Computed values

[r2SCAN+rVV10] Rb₂CuCl₇ (I4/mmm): minimum Cu–Cl interatomic distance = 2.18 Å, minimum Cl–Cl interatomic distance = 2.28 Å, minimum Rb–Cl interatomic distance = 3.64 Å
[hybrid DFT (HSE06)] BaMg₂Sb₂ (P3̄m1), point defect Sbᵢ (remark: further charges may be stable): E(1-/0) - E_VBM = 1.06 eV, E_CBM - E(1-/0) = 0.30 eV
[HSE06 + SOC] NASICON-type silver titanium phosphate, conduction electrons (remark: The electrons are so heavy that they may hop rather than move in bands, which the calculation assumes): Seebeck coefficient at 300 K and a carrier concentration of 1e+18 cm⁻³ = -723 uV/K, Seebeck coefficient at 300 K and a carrier concentration of 1e+19 cm⁻³ = -525 uV/K, Seebeck coefficient at 300 K and a carrier concentration of 1e+20 cm⁻³ = -327 uV/K, Seebeck coefficient at 300 K and a carrier concentration of 1e+21 cm⁻³ = -133 uV/K
[r2SCAN+rVV10] TaSiSe (P4/nmm): volume per atom = 18.4 A^3/atom
[DFT (PBEsol)] Zr₆PtCu (Pm3̄) (remark: doubtful): electron-phonon resistivity at 300 K = 83.8 micro-ohm cm
[r2SCAN with HSE06 band edges] ordered Ga₀.₇₅Al₀.₂₅P (P4̄3m), point defect Hᵢ, in the growth that favours it most: defect formation energy at the valence band maximum (q = +1) = 1.02 eV, defect formation energy at the valence band maximum (q = 0) = 2.83 eV, defect formation energy at the valence band maximum (q = -1) = 3.62 eV
[DFT (r2SCAN)] HoCuAl (P6̄2m): electronic density of states at the Fermi level N(E_F) = 0.59 per eV per atom
[DFT (PBEsol)] Ba₂UMnS₂O₄ (I4/mmm): magnetic moment = 0.50 μ_B/atom
[r2SCAN with HSE06's shift] indium-germanium-tellurium glass (14 at.% In, 22 at.% Ge and 64 at.% Te) (remark: a learned potential made the glass; this method failed a lab check: Tauc gap, between like materials): computed E_g (Tauc) = 0.651 eV
[DFT (r2SCAN)] Lu(CH₃ON)₂(HCO₂)₃ (C2): band center of the strongest IR absorption = 1708 cm-1, infrared intensity I_IR of the strongest IR-active phonon = 1697 km/mol, total integrated IR intensity = 13887 km/mol, highest longitudinal-optic (LO) polar mode frequency = 3555 cm-1
[hybrid DFT (HSE06)] Ac₃Si₂S₈I (C2/c), point defect P_{Si}: E(1-/1+) - E_VBM = 2.64 eV, E_CBM - E(1-/1+) = 1.37 eV, E(3-/1-) - E_VBM = 3.35 eV, E_CBM - E(3-/1-) = 0.66 eV
[DFT (r2SCAN)] Fe4Ni (Fmmm): hyperbolic bandwidth = 0.00 eV, average interband dielectric loss factor ε″ over the 800–2500 nm band = 21